1. Cs3Ca2F7 in I4/mmm: r2SCAN energy of the self-trapped hole level above the valence band maximum 4.16 eV, stabilisation energy of the self-trapped hole relative to the delocalised hole 1.479 eV
2. Sr2CaPt in Pnma: r2SCAN total DOS at the Fermi energy calculated with SOC 0.61 per eV per atom
3. Li2NpSe3 in Cmmm: r²SCAN shifted to the HSE06 gap calculated excess of the optical onset over the energy gap 0.28 eV, direct absorption onset at α = 10 μm⁻¹ 2.54 eV, direct absorption coefficient at 589 nm 3.2 per μm, photovoltaic efficiency limit of a 0.5 μm film from direct optical transitions 21.0 %
4. Cs2RuTe3O12 in R-3m: r2SCAN number of electrons in occupied 5p states per Cs atom 6.0, centroid of the occupied Cs 5p PDOS (E_VBM = 0) -7.03 eV, number of electrons in occupied 4d states per Ru atom 5.7, centroid of the occupied Ru 4d PDOS (E_VBM = 0) -3.54 eV, number of electrons in occupied 5s states per Te atom 0.7, centroid of the occupied Te 5s PDOS (E_VBM = 0) -11.15 eV
5. MoCo5 in Cmmm: BLYP (remark: doubtful: it includes the strain energy of another functional's geometry) heat of formation 0.11 eV per atom
6. Sr6HfO8 in Fm-3m: r2SCAN elastic tensor component C11 177 GPa, elastic tensor component C12 52.1 GPa, elastic tensor component C44 57.0 GPa
7. CsPdRhF6 in Imma: r2SCAN average electron effective mass 2.50 m0
8. MgIn2Se2S2 in R-3m: r²SCAN with spin–orbit coupling intrinsic Seebeck coefficient along the a axis at 900 K -724 μV/K, undoped c-axis Seebeck coefficient at 900 K -881 μV/K